DFT results

Compound  Space group  Case  Functional  Result
Ru2B  P6_3/mmc  spin-orbit: if heavy  r2SCAN meta-GGA  resistivity at 300 K of a square wire 8 nm wide in r2SCAN, with any correction for spin-orbit coupling 15.8 μΩ cm
TiV2C  Cmcm  -  r2SCAN meta-GGA  resistivity at 300 K of a square wire 8 nm wide in r2SCAN, with any correction for spin-orbit coupling 49.7 μΩ cm; Drude lifetime of the electrons at 300 K in r2SCAN, with any correction for spin-orbit coupling 9.4 fs; phonon-limited resistivity at 77 K by Ziman's formula in r2SCAN, with any correction for spin-orbit coupling 3.08 μΩ cm; plasma energy in r2SCAN, with any correction for spin-orbit coupling 3.32 eV; rise of the phonon-limited resistivity with temperature at 300 K 0.428 % per K; ratio of the highest to the lowest resistivity by direction in r2SCAN, with any correction for spin-orbit coupling 1.81